Zr2GeSiO8 [Imm2]
functional: DFT (PBE)
cell volume: 264.6 Å³
number of formula units Z: 2

tetragonal Y3Ir2Au [P4/mmm]
functional: r2SCAN meta-GGA
unit-cell volume (Z = 1): 125.9 Å³

monoclinic In2TaNbO8 [P2]
functional: MS2
cell volume: 145.3 Å³
number of atoms in the cell: 12
volume per atom: 12.11 Å³

hexagonal NaSb3F10 [P63]
functional: rev-vdW-DF2
unit cell volume (28 atoms): 447.2 Å³

zinc blende cadmium(II) selenide
functional: PET-OMat-S+D3(BJ) (machine-learned potential)
unit cell volume: 229.6 Å³
number of atoms in the cell: 8

wurtzite gallium(III) arsenide
functional: PBE+D3(BJ)
unit cell volume (Z = 2): 92.34 Å³
volume per atom: 23.08 Å³

LaInZnTe3 [Cmcm]
functional: HSE06 hybrid DFT
conventional cell volume (24 atoms): 832.5 Å³

Ba2SnTiO6 [P4/mmm]
functional: DFT (PBEsol)
volume of the conventional unit cell: 133.4 Å³
number of atoms in the cell: 10

cubic CsLiSn2 [Fd-3m]
functional: r2SCAN meta-GGA
unit cell volume: 2460 Å³
number of formula units Z: 16
volume per atom: 38.43 Å³

Pd4CuGaAs [P4/mmm]
functional: r2SCAN meta-GGA
volume of the unit cell (Z = 1): 105.3 Å³

NbPBr [P-6m2]
functional: DFT-LDA
cell volume V (6 atoms): 114.0 Å³
volume per atom: 19.00 Å³

Mn3Fe [Pmmm]
functional: r2SCAN+rVV10
unit cell volume: 52.08 Å³
number of formula units Z: 1

NbSeO4 [Cmm2]
functional: r2SCAN+rVV10
volume of the unit cell: 385.4 Å³
number of atoms in the cell: 24

SrPt4P6 [C2/c]
functional: r2SCAN meta-GGA
unit cell volume (Z = 4): 764.7 Å³

orthorhombic Pd3Sn [Pmmn]
functional: vdW-DF2
cell volume: 146.1 Å³
number of atoms in the cell: 8

trigonal Mo2B (dimolybdenum boride) [P-31m]
functional: HSE06 hybrid DFT
cell volume V: 115.5 Å³
number of formula units Z: 3
volume per atom: 12.83 Å³